Calculated properties

When Sc6SiTe3Se2 in C2/m is calculated with DFT (r2SCAN), the colour CIELAB (L*) is 63, the colour CIELAB (a*) is -1, the colour CIELAB (b*) is 2 and the colour CIELAB (C*) is 2.
We ran DFT (r2SCAN) on Ag1 La2 Pt4 Sb3 in P-4m2, no. 115 and found that its colour CIELAB (L*) is 74, its colour CIELAB (a*) is 0.00, its colour CIELAB (b*) is 0.00 and its colour CIELAB (C*) is 0.00.
We ran DFT (r2SCAN) on Ag1 Ba5 Pt2 in I4/mcm, no. 140 and found that its colour CIELAB (L*) is 73, its colour CIELAB (a*) is -3, its colour CIELAB (b*) is 14 and its colour CIELAB (C*) is 14.
When Au1 Sn1 Sr1 Zn2 in Imm2, no. 44 is calculated with DFT (r2SCAN), the colour CIELAB (L*) is 84, the colour CIELAB (a*) is 1, the colour CIELAB (b*) is 8 and the colour CIELAB (C*) is 8.
We ran DFT (r2SCAN) on Al1 Ru2 Sc6 in Immm, no. 71 and found that its colour CIELAB (L*) is 80, its colour CIELAB (a*) is 0.00, its colour CIELAB (b*) is 4 and its colour CIELAB (C*) is 4.
We ran DFT (r2SCAN) on Ag1 La1 Pd2 in R-3m, no. 166 and found that its colour CIELAB (L*) is 74, its colour CIELAB (a*) is 4, its colour CIELAB (b*) is 1 and its colour CIELAB (C*) is 4.
We ran DFT (r2SCAN) on Li1 Pb1 Pd1 in P63/mmc, no. 194 and found that its colour CIELAB (L*) is 83, its colour CIELAB (a*) is 8, its colour CIELAB (b*) is 7 and its colour CIELAB (C*) is 10.
When Al2 Fe1 Zn1 in P4/mmm, no. 123 is calculated with DFT (r2SCAN), the colour CIELAB (L*) is 79, the colour CIELAB (a*) is 2, the colour CIELAB (b*) is -1 and the colour CIELAB (C*) is 2.
We ran DFT (r2SCAN) on Co1 Ru1 Sc1 Zr1 in P4mm, no. 99 and found that its colour CIELAB (L*) is 75, its colour CIELAB (a*) is 0.00, its colour CIELAB (b*) is -3 and its colour CIELAB (C*) is 3.
When Ac4 Au1 S7 in C2/m, no. 12 is calculated with r²SCAN+rVV10, the colour CIELAB (L*) is 52, the colour CIELAB (a*) is -1, the colour CIELAB (b*) is -5 and the colour CIELAB (C*) is 5.
When Al3 La2 Pt1 in R-3m, no. 166 is calculated with DFT (r2SCAN), the colour CIELAB (L*) is 83, the colour CIELAB (a*) is -1, the colour CIELAB (b*) is 2 and the colour CIELAB (C*) is 2.
When Ge1 Sc4 Se1 Te2 in P2/m, no. 10 is calculated with DFT (r2SCAN), the colour CIELAB (L*) is 66, the colour CIELAB (a*) is 2, the colour CIELAB (b*) is 5 and the colour CIELAB (C*) is 6.
We ran r²SCAN+rVV10 on Cu1 La2 Se1 in Cmcm, no. 63 and found that its colour CIELAB (L*) is 66, its colour CIELAB (a*) is 5, its colour CIELAB (b*) is 6 and its colour CIELAB (C*) is 8.
When Al16 Pd3 Y4 in P4/mmm, no. 123 is calculated with DFT (r2SCAN), the colour CIELAB (L*) is 80, the colour CIELAB (a*) is 0.00, the colour CIELAB (b*) is -1 and the colour CIELAB (C*) is 1.
We ran DFT (r2SCAN) on Co4 Sc1 Zr1 in F-43m, no. 216 and found that its colour CIELAB (L*) is 82, its colour CIELAB (a*) is 0.00, its colour CIELAB (b*) is 1 and its colour CIELAB (C*) is 1.
We ran r²SCAN+rVV10 on Ag2Te2S in C2/m and found that its colour CIELAB (L*) is 56, its colour CIELAB (a*) is 6 and its colour CIELAB (C*) is 7.